Simulation summary

Compound & Space group & Functional & Result \\
\hline
AgNiO$_4$ & P$\bar{1}$ & r2SCAN+U & shear modulus 46.4 GPa; Young's modulus 124 GPa; Poisson ratio 0.34; density 5.94 g/cm³; hydrostatic bulk modulus 126 GPa; universal anisotropy index 0.65 \\
Na$_2$Rb$_2$SSe & P4mm & r2SCAN+rVV10 & shear modulus 12.3 GPa; Young's modulus 31.5 GPa; Poisson ratio 0.29; density 3.15 g/cm³; hydrostatic bulk modulus 24.4 GPa; universal anisotropy index 0.48 \\
GaAl2VO6 & R3 & r2SCAN+U & shear modulus 117 GPa; Young's modulus 301 GPa; Poisson ratio 0.29; density 4.89 g/cm³; hydrostatic bulk modulus 238 GPa; universal anisotropy index 0.16 \\
Ti5Ir6Cu & Immm & r2SCAN & shear modulus 97.0 GPa; Young's modulus 257 GPa; Poisson ratio 0.32; density 13.8 g/cm³; hydrostatic bulk modulus 241 GPa; universal anisotropy index 0.27 \\
La4PtPSe2 & P2/m & r2SCAN+rVV10 & shear modulus 29.2 GPa; Young's modulus 77.1 GPa; Poisson ratio 0.32; density 6.96 g/cm³; hydrostatic bulk modulus 70.1 GPa; universal anisotropy index 0.42 \\
MgO$_4$W & P$\bar{1}$ & r2SCAN & shear modulus 39 GPa; Young's modulus 97 GPa \\
HfNZr$_3$ & Cm & r2SCAN & shear modulus 60.2 GPa; Young's modulus 156 GPa; Poisson ratio 0.30; density 8.00 g/cm³; hydrostatic bulk modulus 126 GPa; universal anisotropy index 0.36 \\
BiInSn$_4$ & C2/m & r2SCAN & shear modulus 6.8 GPa; Young's modulus 19.1 GPa; Poisson ratio 0.41; density 7.79 g/cm³; hydrostatic bulk modulus 27.6 GPa; universal anisotropy index 6.2 \\